AgScZrSe4 (Imma) by r²SCAN+rVV10 => hole effective mass along the a axis 0.30 mₑ, mh* (∥ c) 0.53 mₑ, effective hole mass parallel to b 0.96 mₑ
In2PdLi (Fm-3m) by r2SCAN meta-GGA => root-mean-square Fermi velocity 1.14 ×10⁶ m/s, logarithmic average phonon frequency ω_log 9.5 meV, ħω̄_2 15 meV, Eliashberg function moment 2∫ω α²F(ω) dω 84 meV², energy below which phonons contribute 50% of the EPC constant λ 9.0 meV, maximum phonon energy 41 meV
smirnite (Bi2O5Te), native tellurium interstitial (Te_i) by r²SCAN+rVV10 with HSE06 band edges => trap level Et − Ev (0/4+) 1.91 eV, trap depth Ec − Et (0/4+) 1.23 eV
GaPt5Mg (P4/mmm) by r2SCAN meta-GGA => electron occupation of the 5d subshell per platinum atom 9.1, occupied Pt 5d band center relative to the Fermi level -2.99 eV, electron occupation of the 4s subshell per gallium atom 1.2, occupied Ga 4s band center relative to the Fermi level -7.25 eV, electron occupation of the 4p subshell per gallium atom 2.3, occupied Ga 4p band center relative to the Fermi level -3.83 eV
AgRhBa2 (R3m) by r²SCAN+rVV10 => Ba 5d contribution to N(EF) in states per eV per Ba atom 0.20, Rh 4d contribution to N(EF) in states per eV per Rh atom 0.27, Ag 4d contribution to N(EF) in states per eV per Ag atom 0.050
IrScBaO6 (P312) by DFT (PBEsol) => atomic volume 15.3 Å³ per atom
CoZrGe (Pnma) by r2SCAN meta-GGA => calculated density 7.90 g/cm³, E_hull (compound itself excluded from the hull) -53 meV per atom, cohesive energy (E_coh) 5.45 eV per atom, DOS(EF) 0.64 per eV per atom
Rb3TiCl4F2 (I4/mmm) by r²SCAN+U+rVV10 shifted to the HSE06 gap => ordinary index no at 589 nm (E ⊥ c) 1.61, refractive index at 589 nm for light polarized along c 1.58